Formula & Method & Result \\
\hline
I4/mmm La2BiO2(103) on top of P6_3/mmc Zn(0001), coincidence cell 2 & r2SCAN+rVV10 & separation work 0.845 J/m^2; d_min (film–substrate) 2.12 Å; junction contact potential -0.688 eV \\
Pm-3m BaSnO3(110) on top of Fd-3m Ca2Ta2O7(110) & r2SCAN+rVV10 & separation work 1.15 J/m^2; d_min (film–substrate) 1.97 Å; interface dipole potential -0.15 eV \\
I4/mmm Ca4P2O(001) on top of P2_13 RuSi(100) & r2SCAN+rVV10 & separation work 2.27 J/m^2; d_min (film–substrate) 2.41 Å; interface dipole potential -1.61 eV \\
P6_3/mmc TlInS2(0001) on top of Fm-3m NaF(100) & r2SCAN+rVV10 & separation work 0.146 J/m^2; d_min (film–substrate) 3.09 Å; interface dipole potential 0.107 eV \\